Simulation summary

Compound & Symmetry & Theory & Result \\
\hline
In6TeS2Se3 & Cm & PET-OMAD-S+D3(BJ) (machine-learned potential) & unit-cell volume (Z = 2) 658.6 Å³ \\
Cs2Na2HfTe4 & C222 & r2SCAN+D3(BJ) & volume of the unit cell (18 atoms) 768.0 Å³; volume per atom 42.67 Å³ \\
PtCu & P-6m2 & SevenNet-0 (machine-learned potential) & unit cell volume (2 atoms) 28.21 Å³ \\
LuNi & Pnma & r2SCAN+rVV10 & volume of the unit cell 145.1 Å³; number of formula units Z 4; volume per atom 18.14 Å³ \\
In & I4/mmm & r²SCAN & unit-cell volume (2 atoms) 52.70 Å³ \\
SnGePb4 & Cm & SCAN & conventional cell volume 440.0 Å³; number of formula units Z 2 \\
Al2Cu & P4/mmm & PBE & unit-cell volume 48.88 Å³; number of formula units Z 1 \\
LaNiSn2 & Cmcm & PBEsol & cell volume 365.6 Å³; number of atoms in the cell 16 \\